DFT results

With r²SCAN+U, we obtain for Na2CdNiF6 (P21/c) an E$_{hull}$ of 20 meV per atom and a mass density of 4.39 g/cm^3.
With r²SCAN+U, we obtain for monoclinic BaLa$_3$Mn$_4$O$_{10}$ (Cc) an E$_{hull}$ of 34 meV per atom and a mass density of 5.94 g/cm^3.
Calculations on triclinic Na$_4$Al$_3$Si$_9$O$_{24}$Cl (P1) with r2SCAN yield an E$_{hull}$ of 10 meV per atom, a crystal binding energy relative to isolated atoms of 6.05 eV per atom and a mass density of 2.58 g/cm^3. In experiments on Na4Al3Si9O24Cl (marialite, I4/m), the density is 2.56 g/cm³.
With r2SCAN, we obtain for Pb5V3O12Cl (P63/m) an E$_{hull}$ of 0.0 meV per atom, a crystal binding energy relative to isolated atoms of 5.08 eV per atom, a mass density of 6.86 g/cm^3 and an E$_{form}$ (SOC) of -1.975 eV per atom. Experimentally, it has a density of 6.88 g/cm³ (vanadinite, specific gravity).
Calculations on monoclinic RbMnP$_2$O$_7$ (P2$_1$/c) with r²SCAN+U yield an E$_{hull}$ of 0.0 meV per atom and a mass density of 3.46 g/cm^3.
Calculations on monoclinic CaRhF$_6$ (C2/m) with r2SCAN yield an E$_{hull}$ of 7 meV per atom, a crystal binding energy relative to isolated atoms of 4.26 eV per atom and a mass density of 3.31 g/cm^3.
Calculations on monoclinic Tl$_3$BiS$_3$ (P2$_1$/m) with r²SCAN+rVV10 yield an E$_{hull}$ of 7 meV per atom, a crystal binding energy relative to isolated atoms of 3.16 eV per atom, a mass density of 7.58 g/cm^3 and an E$_{form}$ (SOC) of -0.368 eV per atom.
With r²SCAN+rVV10, we obtain for rhombohedral TaHTe$_2$ (R3m) an E$_{hull}$ of 0.0 meV per atom, a crystal binding energy relative to isolated atoms of 4.40 eV per atom, a mass density of 8.80 g/cm^3 and an E$_{form}$ (SOC) of -0.466 eV per atom.
Calculations on monoclinic Ca$_2$YTcO$_6$ (P2$_1$/c) with r2SCAN yield an E$_{hull}$ of 25 meV per atom, a crystal binding energy relative to isolated atoms of 6.03 eV per atom and a mass density of 4.71 g/cm^3.
With r²SCAN+rVV10, we obtain for monoclinic Cs$_3$CeAc$_2$Te$_6$ (C2/m) an E$_{hull}$ of 3 meV per atom, a crystal binding energy relative to isolated atoms of 4.19 eV per atom, a mass density of 5.48 g/cm^3 and an E$_{form}$ (SOC) of -1.737 eV per atom.
Calculations on K4FeP2S8 (P-1) with r²SCAN+rVV10 yield an E$_{hull}$ of 39 meV per atom, a crystal binding energy relative to isolated atoms of 3.66 eV per atom and a mass density of 2.32 g/cm^3.
With r²SCAN+rVV10, we obtain for monoclinic C$_6$H$_8$ClN$_3$O$_2$ (P2$_1$/c) an E$_{hull}$ of 409 meV per atom, a crystal binding energy relative to isolated atoms of 4.46 eV per atom and a mass density of 1.66 g/cm^3.
Calculations on Tl2InP2S7 (C2/m) with r²SCAN+rVV10 yield an E$_{hull}$ of 0.0 meV per atom, a crystal binding energy relative to isolated atoms of 3.51 eV per atom, a mass density of 4.53 g/cm^3 and an E$_{form}$ (SOC) of -0.485 eV per atom.
Calculations on LiAgPdBr6 (P-31c) with r²SCAN+rVV10 yield an E$_{hull}$ of 15 meV per atom, a crystal binding energy relative to isolated atoms of 2.66 eV per atom and a mass density of 5.18 g/cm^3.
Calculations on monoclinic CaBiO$_2$F (P2$_1$/m) with r2SCAN yield an E$_{hull}$ of 51 meV per atom, a crystal binding energy relative to isolated atoms of 4.72 eV per atom, a mass density of 5.92 g/cm^3 and an E$_{form}$ (SOC) of -2.458 eV per atom.
Calculations on AcFe3(BO3)4 (R32) with r²SCAN+U yield an E$_{hull}$ of 29 meV per atom, a mass density of 4.97 g/cm^3 and an E$_{form}$ (SOC) of -2.493 eV per atom.
With r²SCAN+rVV10, we obtain for RbScCl4 (Pbcn) an E$_{hull}$ of 39 meV per atom, a crystal binding energy relative to isolated atoms of 4.17 eV per atom and a mass density of 2.32 g/cm^3.
Calculations on trigonal FrLa(SeO$_4$)$_2$ (P$\bar{3}$) with r2SCAN yield an E$_{hull}$ of 0.0 meV per atom, a mass density of 4.22 g/cm^3 and an E$_{form}$ (SOC) of -1.672 eV per atom.
With r2SCAN, we obtain for monoclinic K$_2$TlF$_3$ (C2/m) an E$_{hull}$ of 19 meV per atom, a crystal binding energy relative to isolated atoms of 3.63 eV per atom, a mass density of 4.77 g/cm^3 and an E$_{form}$ (SOC) of -2.531 eV per atom.
Calculations on Li2GeF6 (P42/mnm) with r2SCAN yield an E$_{hull}$ of 0.0 meV per atom, a crystal binding energy relative to isolated atoms of 4.34 eV per atom and a mass density of 3.66 g/cm^3.
Calculations on triclinic Y$_2$MgCrO$_6$ (P$\bar{1}$) with r²SCAN+U yield an E$_{hull}$ of 54 meV per atom and a mass density of 5.29 g/cm^3.
Calculations on tetragonal TlAcF$_4$ (I4$_1$/amd) with r2SCAN yield an E$_{hull}$ of 61 meV per atom, a crystal binding energy relative to isolated atoms of 5.14 eV per atom, a mass density of 7.20 g/cm^3 and an E$_{form}$ (SOC) of -3.581 eV per atom.
Calculations on orthorhombic NaCa$_3$Sb$_2$H (Immm) with r²SCAN+rVV10 yield an E$_{hull}$ of 3 meV per atom, a crystal binding energy relative to isolated atoms of 3.28 eV per atom, a mass density of 3.65 g/cm^3 and an E$_{form}$ (SOC) of -1.036 eV per atom.
With r²SCAN+U, we obtain for orthorhombic Mn$_2$ScO$_5$ (Pbam) an E$_{hull}$ of 8 meV per atom and a mass density of 4.78 g/cm^3.